First-principles data

| crystal | symmetry | method | remark | result |
|---|---|---|---|---|
| In6S7 | P21/m | r2SCAN+SOC | The undoped crystal's own electrons and holes change the coefficient by 10 μV/K or more up to 10¹⁸ per cm³ at 600 K and up to 10¹⁹ at 900 K, and the second set's often at heavier doping and lower temperature too. Those values, of which some even have their sign reversed, hang on the gap, and on giving electrons and holes the same relaxation time. r2SCAN usually makes a gap too narrow. HSE06 gives these bands a gap of 0.81 eV | Seebeck coefficient at zero doping and 300 K with 1/τ(E) ∝ DOS(E) -110 uV/K; Seebeck coefficient at zero doping and 900 K with 1/τ(E) ∝ DOS(E) 18 uV/K |
| HgCu2SiTe2Se2 | C2 | r2SCAN+SOC | The undoped crystal's own electrons and holes change the coefficient by 10 μV/K or more up to 10¹⁹ per cm³ at 600 K and up to 10²⁰ at 900 K, and the second set's often at heavier doping and lower temperature too. Those values, of which some even have their sign reversed, hang on the gap, and on giving electrons and holes the same relaxation time. r2SCAN usually makes a gap too narrow. HSE06 gives these bands a gap of 0.76 eV | Seebeck coefficient at zero doping and 300 K with 1/τ(E) ∝ DOS(E) -318 uV/K; Seebeck coefficient at zero doping and 600 K with 1/τ(E) ∝ DOS(E) -166 uV/K; Seebeck coefficient at zero doping and 900 K with 1/τ(E) ∝ DOS(E) -120 uV/K |
| CuBi3S5 | C2/m | r2SCAN+SOC | The undoped crystal's own electrons and holes change the coefficient by 10 μV/K or more up to 10¹⁹ per cm³ at 300 K, up to 10²⁰ at 600 K and up to 10²⁰ at 900 K, and the second set's often at heavier doping and lower temperature too. Those values, of which some even have their sign reversed, hang on the gap, and on giving electrons and holes the same relaxation time. r2SCAN usually makes a gap too narrow. HSE06 gives these bands a gap of 0.38 eV | Seebeck coefficient at zero doping and 300 K with 1/τ(E) ∝ DOS(E) -168 uV/K; Seebeck coefficient at zero doping and 600 K with 1/τ(E) ∝ DOS(E) -113 uV/K; Seebeck coefficient at zero doping and 900 K with 1/τ(E) ∝ DOS(E) -94 uV/K |